HSE predicts that In2AgSbTe2 (No. 119) has a N_v*K* for holes (HSE06) of 0.6, a HSE06 hole effective mass along the lightest direction of 0.40 m0, a largest principal hole effective mass (HSE06) of 0.48 m0, a min[E_VB1(k) − E_VB2(k)] for the top two valence bands near the VBM (HSE06) of 0.07 eV, an assured N_v*K* for holes (HSE06) of 0.6 and an assured hole density-of-states effective mass (HSE06) of 0.30 m0.